CaPdSn2 (Pnma) | r²SCAN | volume 23 Å3/atom
RbK2GdCr2O8 (C2) | r²SCAN+U | effective mass of electrons at an angle of 5° to the normal of the (100) plane 5.7 m_0 | m_e* at 5° from c 10 m_0 | effective electron mass in the b direction 12 m_0
Ba1 Ga1 In1 Mg2 (I4mm, No. 107) | r²SCAN | resistivity ρ at 300 K 18 uOhm cm
Al1 B6 O18 Sr6 Y1 (R-3, No. 148), silicon incorporated on the aluminum sublattice, at the chemical potential limit most favorable to the defect | r²SCAN with HSE06 band edges | E_form at the VBM (q = +1) -3.01 eV | E_form at the VBM (q = 0) 3.00 eV | E_form at the VBM (q = -1) 7.74 eV
Al2 P4 Sr3(110) surface (C2/c, No. 15), outermost layer AlP, subsurface Sr | r²SCAN | half the trace of the surface stress tensor (tensile positive) 0.9 N/m
K6 O1 S6 Si2 (P2_1/c, No. 14) | HSE06 | theoretical VBM–CBM gap 4.5 eV
Br6 Sc1 U1 (C2/m, No. 12) | r²SCAN+rVV10 | magnitude of the U spin magnetic moment with spin-orbit coupling 2.60 μ_B
Li2PbUO6 (R3) | r²SCAN + spin-orbit coupling | spin splitting of the valence band 30 meV | linear-in-k valence-band spin-splitting parameter 0.22 eV Å | conduction-electron spin splitting 6 meV | spin-splitting coefficient α for conduction electrons 0.09 eV Å